| Compound | Symmetry | Theory | Result |
|---|---|---|---|
| C8H16N6O6S2 | P-1, no. 2 | r2SCAN+rVV10 | ΔE_hull 109 meV atom⁻¹; cohesive energy Ec 4.47 eV per atom; volumetric mass density 1.71 g cm⁻³ |
| Na2AuAsI6 | R3 | r2SCAN+rVV10 | ΔE_hull 62 meV atom⁻¹; cohesive energy Ec 2.40 eV per atom; volumetric mass density 5.08 g cm⁻³; SOC-corrected formation energy -0.596 eV per atom |
| Bi7 O24 Sc1 Ti6 | P1, no. 1 | DFT-r2SCAN | ΔE_hull 7 meV atom⁻¹; cohesive energy Ec 5.51 eV per atom; volumetric mass density 7.50 g cm⁻³; SOC-corrected formation energy -2.358 eV per atom |
| Al2 Ba3 O8 Th1 | P-3m1, no. 164 | DFT-r2SCAN | ΔE_hull 66 meV atom⁻¹; cohesive energy Ec 6.31 eV per atom; volumetric mass density 5.88 g cm⁻³; SOC-corrected formation energy -3.312 eV per atom |